DFT results

CePt2 (space group #227) by PET-OMat (a learned potential that was trained on PBE), at its own relaxed structure and not DFT's => unit cell volume (24 atoms) 467.5 Å³
ThMn2P2 (space group I4/mmm) by r²SCAN => cell volume V (10 atoms) 171.1 Å³, volume per atom 17.11 Å³
Ag3LiS2 (space group #166) by GGA-PBEsol => cell volume (hexagonal axes) 414.7 Å³, number of formula units Z 3, volume per atom 23.04 Å³
Zr2AgIn (space group #65) by r²SCAN => unit cell volume 166.5 Å³, number of atoms in the cell 8, volume per atom 20.81 Å³
NiTe (space group #166) by r²SCAN+D3(BJ) => conventional cell volume (hexagonal axes, 12 atoms) 250.3 Å³
Ga3AsSe3Te3 (space group #160) by DFT-LDA => cell volume (hexagonal axes) 704.2 Å³, number of atoms in the cell 30
SrVAlS4 (space group #125) by GGA-PBEsol => volume of the unit cell 321.2 Å³, number of atoms in the cell 14
Rb3IrF8 (space group #186) by r²SCAN => volume of the unit cell 413.0 Å³, number of formula units Z 2
CdMgHg2STe3 (space group #6) by MACE-MPA-0 (machine-learned potential) => unit cell volume 269.9 Å³, number of formula units Z 1
Nb5Mn4Fe (space group #123) by r²SCAN => unit cell volume (Z = 1) 142.7 Å³
Ta4Ga2CN (space group #164) by GGA-PBEsol => unit cell volume (8 atoms) 110.2 Å³
Ti2TaSn (space group #123) by r²SCAN => cell volume V 72.49 Å³, number of atoms in the cell 4
Cr3(BO3)2 (space group #58) by HSE => unit cell volume (22 atoms) 224.2 Å³
MgAuScS3 (space group #156) by r²SCAN => volume of the conventional unit cell 275.8 Å³, number of atoms in the cell 12
InAlN2 (space group R3m) by MACE-MPA-0 (machine-learned potential) => unit cell volume (hexagonal axes) 157.0 Å³, number of formula units Z 3, volume per atom 13.08 Å³
K4Na5Lu9O18 (space group P31m) by r²SCAN => volume of the conventional unit cell (36 atoms) 508.7 Å³, volume per atom 14.13 Å³
Be3Hg2ZnS6 (space group #156) by LC-ωPBE => volume of the conventional unit cell 217.5 Å³, number of atoms in the cell 12
SrPt2SnAs (space group #11) by r²SCAN => unit cell volume 214.0 Å³, number of atoms in the cell 10
Cu9Hg2Ge (space group #123) by HSE => volume of the unit cell 164.8 Å³, number of atoms in the cell 12
Na4Zn2TiSnS2Se6 (space group #8) by r²SCAN => unit cell volume (Z = 2) 790.8 Å³
Sc4SSe5 (space group #12) by PET-OMAD-S (machine-learned potential) => unit cell volume 453.3 Å³, number of atoms in the cell 20
rhombohedral LiNbO3 (space group #161) by PET-OMat-S (machine-learned potential) => unit cell volume (hexagonal axes, 30 atoms) 331.6 Å³
cubic perovskite SrCrO3 (space group Pm-3m) by r²SCAN+U => cell volume (5 atoms) 55.65 Å³
TaB2 (space group #194) by r²SCAN => volume of the unit cell (Z = 4) 116.8 Å³, volume per atom 9.736 Å³
SrMgPtGa2 (space group #44) by GGA-PBEsol => volume of the conventional unit cell (10 atoms) 210.1 Å³
Au2Al3Pb (space group R-3m) by r²SCAN => cell volume (hexagonal axes) 755.3 Å³, number of atoms in the cell 36, volume per atom 20.98 Å³
AsZrN2Cl (space group #119) by SevenNet-l3i5 (machine-learned potential) => unit cell volume 166.6 Å³, number of atoms in the cell 10, volume per atom 16.66 Å³
Bi13O20 (space group #197) by r²SCAN => unit-cell volume (Z = 2) 1100 Å³
Zr2Ni2GeSi3 (space group #6) by LAK => unit cell volume 126.4 Å³, number of atoms in the cell 8
AgInSnTe4 (space group #82) by r²SCAN => volume of the unit cell 492.9 Å³, number of formula units Z 2
HgNiAsO4 (space group P-1) by r²SCAN+U => unit cell volume 201.3 Å³, number of formula units Z 2
HfTa3CN3 (space group #221) by HSE => unit cell volume (8 atoms) 86.99 Å³